DFT results

Formula & Symmetry & System & Method & Remark & Electron effective mass [m_0] \\
\hline
Mg2ZrPbO6 & R3 & +1% isotropic strain within the (0001) plane & r²SCAN & - & 0.58 \\
C4H7I2NSe2 & Cc & at the lattice parameters of C4H7I2NS2 & HSE06 & - & 4.36 \\
C32H28Ag2F2N2O4 & P-1 & - & r2SCAN+rVV10 & - & 5.10 \\
Rb3KCu4O4 & Imm2 & - & HSE12s & doubtful & 1.10 \\
SnPt2Se6 & C2/m & +1% uniaxial strain parallel to [010] & rev-vdW-DF2 & doubtful: the gap is so narrow that the bands may be inverted & 0.38 \\
NaTl2AsCl6 & R-3 & - & r2SCAN+rVV10 & - & 0.80 \\
K2Na4Be2O5 & P42/mnm & - & r²SCAN & - & 0.45 \\
RaCa2Y6O12 & P-6 & - & r²SCAN & - & 0.57 \\